DFT-HSE06 predicts that Y3CuPbS7 (space group P6_3, hexagonal) has a density of 4.877 g/cc, a ⟨dNN⟩ of 2.454 Å, a length of lattice vector a of 9.727 Å, a c-axis lattice parameter of 6.333 Å and a ⟨dNN⟩ (Pb site, 4-fold coordination) of 2.477 Å.

DFT-r2SCAN predicts that perovskite SrIrO3 has a density of 8.85 g/cc, a formation energy ΔEcp relative to the most competing phases of 51 meV atom⁻¹, an E_coh per atom of 5.28 eV atom⁻¹ and a DOS at EF of 0.40 per eV per atom.

Measurements on Cu3As (domeykite, I-43d) find a density of 7.95 g/cm³ (calculated from cell, X-ray). DFT-HSE06 gives Cu3As (space group Pm-3m, cubic) a density of 4.550 g/cc, a ⟨dNN⟩ of 2.297 Å, a length of lattice vector a of 4.593 Å and a ⟨dNN⟩ (As site, 6-fold coordination) of 2.297 Å.

DFT-r2SCAN predicts that MnRhAl2 (space group I4/mmm, tetragonal) has a density of 6.44 g/cc, a formation energy ΔEcp relative to the most competing phases of 53 meV atom⁻¹, an E_coh per atom of 4.66 eV atom⁻¹ and a DOS at EF of 0.38 per eV per atom.

optB86b-vdW gives Sn4SF6 (space group R3, rhombohedral) a density of 4.89 g/cc and a formation energy ΔEcp relative to the most competing phases of 51 meV atom⁻¹.

r2SCAN+rVV10 gives K4Sr(CN2)3 (space group Im-3m, cubic) a density of 2.61 g/cc, a formation energy ΔEcp relative to the most competing phases of 1 meV atom⁻¹ and an E_coh per atom of 4.85 eV atom⁻¹.

DFT-r2SCAN gives Ca2NiGe2 (space group C2/m) a density of 4.57 g/cc, a formation energy ΔEcp relative to the most competing phases of 17 meV atom⁻¹, an E_coh per atom of 3.95 eV atom⁻¹ and a DOS at EF of 0.44 per eV per atom.

DFT-r2SCAN predicts that Rb7Ag8F24 (space group Pm-3m, cubic) has a density of 4.94 g/cc, a formation energy ΔEcp relative to the most competing phases of -1 meV atom⁻¹, an E_coh per atom of 3.24 eV atom⁻¹ and a DOS at EF of 0.24 per eV per atom.

DFT-r2SCAN predicts that HfZr3N (space group Pmn21) has a density of 8.06 g/cc, a formation energy ΔEcp relative to the most competing phases of 17 meV atom⁻¹, an E_coh per atom of 6.47 eV atom⁻¹ and a DOS at EF of 0.61 per eV per atom.

DFT-r2SCAN predicts that Cd2SeTe (space group P3m1) has a density of 5.594 g/cc, a ⟨dNN⟩ of 2.706 Å, a length of lattice vector a of 4.488 Å, a c-axis lattice parameter of 7.343 Å and a minimum pair distance r_min around Cd sites of 2.659 Å.

r2SCAN+rVV10 gives Hf-La-O glass (cation ratio Hf:La = 54:46) (remark: a learned potential made the glass) a density of 7.80 g/cc.

Measurements on LiAsO3 (C2/c) find a density of 3.66 g/cm³ (single crystal, pycnometry). DFT-r2SCAN gives LiAsO3 (space group C2/c, monoclinic) a density of 3.71 g/cc, a formation energy ΔEcp relative to the most competing phases of 35 meV atom⁻¹ and an E_coh per atom of 4.25 eV atom⁻¹.

DFT-r2SCAN predicts that BiGaO3 (space group R3c) has a density of 8.95 g/cc, a formation energy ΔEcp relative to the most competing phases of 51 meV atom⁻¹ and an E_coh per atom of 4.38 eV atom⁻¹.

In the lab, BiAsO4 (I41/a) shows a density of 7.64 g/cm³ (tetrarooseveltite, scheelite type, from X-ray cell). r2SCAN+rVV10 predicts that BiAsO4 (space group I4_1/a, tetragonal) has a density of 7.68 g/cc, a formation energy ΔEcp relative to the most competing phases of -148 meV atom⁻¹ and an E_coh per atom of 4.34 eV atom⁻¹.

r2SCAN+U predicts that MgFe3O4 (space group P2/m, monoclinic) has a density of 5.30 g/cc and a formation energy ΔEcp relative to the most competing phases of 33 meV atom⁻¹.

DFT-r2SCAN predicts that La6TiRu2N9 (space group Immm, orthorhombic) has a density of 7.19 g/cc, a formation energy ΔEcp relative to the most competing phases of 38 meV atom⁻¹, an E_coh per atom of 5.94 eV atom⁻¹ and a DOS at EF of 0.11 per eV per atom.